DFT results

Within r2SCAN+rVV10, Cmce Ga(001) on I4/mmm BaO2(001) (remark: this method failed a lab check: work of separation) is found to have a work of separation of 2.75 J/m².
Within DFT-r2SCAN, rock-salt silver monofluoride [Fm-3m] is found to have a plasma frequency of 0.48 eV, a rms Fermi velocity of 1.79 ×10⁵ m/s and a resistivity times mean free path of 494 ×10⁻¹⁶ Ω m².
PtAu2Sn2Bi2 [C2/m] was studied in DFT-r2SCAN, where its plasma frequency equals 6.20 eV, its rms Fermi velocity equals 9.96 ×10⁵ m/s, its resistivity times mean free path equals 13.5 ×10⁻¹⁶ Ω m², its lowest plasma frequency equals 4.70 eV, its highest plasma frequency equals 7.17 eV and its resistivity times mean free path along best axis equals 10.5 ×10⁻¹⁶ Ω m².
Within r2SCAN+rVV10, Tl₂Sr(SeO₃)₂ [C2/m] is found to have a nearest neighbours (Se–O) of 1.69 Å, a nearest neighbours (Sr–O) of 2.49 Å and a nearest neighbours (Tl–O) of 2.62 Å.
The (110) facet of Cu₂In₂Sb [C2/m] (10.5 Å film) was studied in DFT (LDA) (remark: doubtful: it includes the strain energy of another functional's geometry), where its surface energy equals 0.4 J/m².
NiRhTe4 [P2/m] was studied in r2SCAN+rVV10, where its computed layer band gap equals 0.00 eV.
Within PET-MAD-S 1.6 (machine-learned potential), TiIrCu₄ [F-43m] (remark: without LO-TO splitting) is found to have a highest zone-center phonon frequency of 391 cm⁻¹.
Fe₃O₂(BO₃) ludwigite [Pbam] was studied in r2SCAN+U, where its bulk modulus equals 173 GPa.
Within DFT-HSE06, Rb2PbZnO4 [I-4] is found to have a computed band gap of 2.3 eV.
MnGeON [P4/nmm] was studied in r2SCAN+rVV10, where its nearest neighbours (Mn–N) equals 1.92 Å and its nearest neighbours (Ge–O) equals 2.08 Å.
Within DFT-r2SCAN, Li₂ZnGeO₄ (lithium zinc orthogermanate) [Pc] is found to have a formation energy of -2.0 eV per atom.
Within HSE06 with spin–orbit coupling, positive charge carriers (holes) in CaIn₂ [P6₃/mmc] is found to have a Seebeck coefficient at 300 K (doping 1e+18 per cm³) of -12 μV/K, a Seebeck coefficient at 300 K (doping 1e+19 per cm³) of -12 μV/K, a Seebeck coefficient at 300 K (doping 1e+20 per cm³) of -11 μV/K and a Seebeck coefficient at 300 K (doping 1e+21 per cm³) of 9 μV/K.
GdAg₂ [I4/mmm] was studied in DFT-HSE06, where its formation energy equals -0.3 eV per atom.
Negative charge carriers (e⁻) in SrWO₄ (strontium tungsten oxide) [P4/nbm] was studied in HSE06 with spin–orbit coupling, where its Seebeck coefficient at 900 K (doping 1e+18 per cm³) equals -696 μV/K, its Seebeck coefficient at 900 K (doping 1e+19 per cm³) equals -498 μV/K, its Seebeck coefficient at 900 K (doping 1e+20 per cm³) equals -303 μV/K and its Seebeck coefficient at 900 K (doping 1e+21 per cm³) equals -135 μV/K.
C4H8N2O2S [P-1] was studied in r2SCAN+rVV10 shifted to the HSE06 gap, where its onset of direct absorption at 1 per μm equals 3.51 eV, its computed onset above band gap equals 0.05 eV, its onset of direct absorption at 10 per μm equals 3.54 eV, its direct absorption at 589 nm equals 0.00 per μm and its efficiency of an ideal solar cell 0.5 μm thick by direct absorption equals 1.2 %.
C₂₄H₂₆N₄Ni₂O₁₆ [P-1] was studied in r2SCAN+rVV10 shifted to the HSE06 gap, where its onset of direct absorption at 1 per μm equals 3.59 eV, its computed onset above band gap equals 0.03 eV, its onset of direct absorption at 10 per μm equals 3.86 eV, its direct absorption at 589 nm equals 0.00 per μm and its efficiency of an ideal solar cell 0.5 μm thick by direct absorption equals 0.7 %.
Ag₃NbP₂Cl₂ [Fmm2] was studied in SevenNet-0 (machine-learned potential) (remark: doubtful: it includes the strain energy of another functional's geometry), where its formation energy equals -0.2 eV per atom.
Within DFT-r2SCAN, Y₆MgNi₂ [Immm] is found to have a net magnetic moment of 0.0 μB per atom.
Within r2SCAN+rVV10 with HSE06 band edges, a vacancy on the Hg sublattice in Mg₂HgCdSe₄ [I-42m] (in the growth that favours it most) is found to have a formation energy with Fermi level in mid gap of 1.93 eV.
La4Sb2PS [P2/m] was studied in r2SCAN+rVV10, where its states at the Fermi level equals 0.30 per eV per atom.
Within DFT-r2SCAN, amorphous Si81La19 oxide (remark: a learned potential made the glass) is found to have a static dielectric constant of 6.957.
Within r2SCAN+rVV10, K2LiEuCl6 [Fm-3m] is found to have an electron density of states mass of 3.4 m_e, an effective density of conduction states at 300 K of 1.6e+20 per cm³, a distance to the next conduction band of its spin of 4.99 eV, a distance to the conduction bottom of the other spin of 4.04 eV, a hole mass of 2.6 m_e and a hole density of states mass of 4.7 m_e.
InGa3AsSb3 [Amm2] was studied in AM05, where its formation energy equals -0.2 eV per atom.
Within DFT-r2SCAN, Fr₂RaAm₂O₇ [I4/mmm] is found to have a mean electron effective mass of 3.90 electron masses.
Within TASK, Rn [Im-3m] is found to have a computed smallest direct gap of 8.470 eV.
Fe₃Pt₄Cu₂ [C2/m] was studied in DFT-r2SCAN, where its elastic constant (C44) equals 116 GPa, its elastic constant (C55) equals 62.7 GPa, its elastic constant (C66) equals 95.8 GPa, its elastic constant (C15) equals 47.4 GPa, its elastic constant (C25) equals -1.2 GPa and its elastic constant (C35) equals -24.8 GPa.
Zn₅SeS₄ [I-4m2] was studied in DFT-r2SCAN (remark: signs depend on the cell's orientation), where its Pockels coefficient (r13) equals 1.91 pm/V and its Pockels coefficient (r51) equals 1.91 pm/V.
Within r2SCAN+rVV10, Sr₂SbH [P4/nmm] (at 300 K) is found to have a lattice thermal conductivity (a) of 4.8 W/(m K), a lattice thermal conductivity (b) of 4.8 W/(m K) and a lattice thermal conductivity (c) of 3.1 W/(m K).
Within DFT-HSE06, pyrochlore Hg₂Ni₂OF₆ is found to have a computed least direct gap of 2.10 eV and a computed band gap with spin-orbit coupling of 2.00 eV.
ScRu₂Al₂ [P4/mbm] was studied in DFT-r2SCAN, where its interband ε2 (0.5 eV) equals 59, its interband ε2 (0.75 eV) equals 31, its interband ε2 (1 eV) equals 38, its interband ε2 (1.25 eV) equals 25, its interband ε2 (1.5 eV) equals 21 and its interband ε2 (2 eV) equals 17.
Within DFT-r2SCAN, the (331) facet of TaVRe₂ [Fm-3m] is found to have a work function of 4.5 eV.
Within DFT-r2SCAN, CdCN₂ (cadmium carbodiimide) [R-3m] is found to have a rms displacement along one axis (C, 0 K) of 5.8 pm, a rms displacement along one axis (C, 300 K) of 9.7 pm, a rms displacement along one axis (N, 0 K) of 6.4 pm, a rms displacement along one axis (N, 300 K) of 11.0 pm, a rms displacement along one axis (Cd, 0 K) of 4.0 pm and a rms displacement along one axis (Cd, 300 K) of 10.0 pm.